DFT results

At the r2SCAN+rVV10 level, C$_{12}$H$_{10}$Cu$_3$N$_{36}$O$_2$ (No. 2) shows a calculated volume deformation potential of the minimum direct band gap of -0.59 eV, a d ln μ/d ln V of the magnetic moment μ of -0.05 and a bulk modulus −V(∂P/∂V) of 33.4 GPa. At the r2SCAN+rVV10 level, C$_4$H$_{14}$Ga$_2$N$_2$Se$_5$ (No. 15) shows a calculated volume deformation potential of the minimum direct band gap of 2.31 eV and a bulk modulus −V(∂P/∂V) of 16.5 GPa.